Calculated properties

r²SCAN gives Co2AuAl3 (P4/mmm) an interband ε2 (0.5 eV) of 22, an interband ε2 (0.75 eV) of 16, an interband ε2 (1 eV) of 16, an interband ε2 (1.25 eV) of 9.8, an interband ε2 (1.5 eV) of 9.3 and an interband ε2 (2 eV) of 11. r²SCAN predicts that TiAgAl (No. 74) has an interband ε2 (3 eV) of 9.4 and an interband ε2 (5 eV) of 13. r²SCAN predicts that Ni2CuGa (No. 59) has an interband ε2 (3 eV) of 9.4 and an interband ε2 (5 eV) of 6.9. r²SCAN gives ZrRhIr2 (P4/mmm) an interband ε2 (0.5 eV) of 31, an interband ε2 (0.75 eV) of 35, an interband ε2 (1 eV) of 49, an interband ε2 (1.25 eV) of 44, an interband ε2 (1.5 eV) of 28 and an interband ε2 (2 eV) of 20.